First-principles data

We ran r²SCAN+U on Ni2PdTiO6 in R3 and found that its computed energy gap of the non-polar reference is 1.03 eV.
We ran EV93 on intermetallic Pd3AgCu2Au2 in R3m and found that its near-Fermi-level density of states (DOS, window half-width ≈ 0.2 eV) is 0.349 states/eV per atom.
When ordered ZnTe0.5Se0.5 in Cm is calculated with r²SCAN+rVV10 and r²SCAN (remark: signs depend on the cell's orientation), the piezoelectric strain tensor component d11 is -0.1 pC/N, the piezoelectric strain tensor component d12 is 0.1 pC/N, the piezoelectric strain tensor component d13 is 0.2 pC/N, the piezoelectric strain tensor component d15 is -0.1 pC/N, the piezoelectric strain tensor component d24 is 0.4 pC/N and the piezoelectric strain tensor component d26 is 0.3 pC/N.
When MgPd2In2 in P-3m1 is calculated with DFT-r2SCAN, the σ_abs/V for a small spherical nanoparticle in water at λ = 400–700 nm is 21 μm²/μm³ and the σ_abs/V for a small spherical nanoparticle in water at λ = 700–1350 nm is 6.9 μm²/μm³.